First-principles data

| crystal | symmetry | case | lab value | method | static dielectric constant |
|---|---|---|---|---|---|
| K2Cd(SeO3)2 | R-3m | - | - | DFT (r2SCAN) | 8.6 |
| Rb2WO2F4 | C2/m | - | - | r2SCAN+D3(BJ) | 8.9 |
| Al2TeSSe | Cc | on the lattice of Ga2TeSSe | - | DFT (r2SCAN) | 7.2 |
| Li4Mn3Fe3Sb2O16 | P1 | - | - | r2SCAN+U, with HSE06's ε∞ | 12.2 |
| strontium nitride fluoride | R-3m | - | - | DFT (r2SCAN) | 20.4 |
| Na2ThAs2 | P-3m1 | constrained to the Na2ThP2 lattice | - | DFT-PBEsol | 20.3 |
| SiO2 | Cc | - | SiO2 (amorphous, fused silica): static permittivity = 4 (DC) | DFT (r2SCAN) | 3.8 |
| SrAgBiS3 | P21/m | - | - | r2SCAN and r2SCAN+rVV10 | 37.5 |